cubic perovskite barium zirconium oxide, hole carriers / HSE06 with spin–orbit coupling / thermopower S with 1e+18 carriers/cm³ at 600 K 811 μV K⁻¹ / thermopower S with 1e+19 carriers/cm³ at 600 K 613 μV K⁻¹ / thermopower S with 1e+20 carriers/cm³ at 600 K 415 μV K⁻¹ / thermopower S with 1e+21 carriers/cm³ at 600 K 219 μV K⁻¹
Cd3HgTe4 [I-42m, #121], n-type carriers / r2SCAN with spin–orbit coupling (remark: The undoped crystal's own electrons and holes change the coefficient by 10 μV/K or more up to 10¹⁸ per cm³ at 900 K, and the second set's often at heavier doping and lower temperature too. Those values hang on the gap, and on giving electrons and holes the same relaxation time. r2SCAN usually makes a gap too narrow. HSE06 gives these bands a gap of 0.87 eV) / thermopower S with 1e+18 carriers/cm³ at 600 K -239 μV K⁻¹ / thermopower S with 1e+19 carriers/cm³ at 600 K -96 μV K⁻¹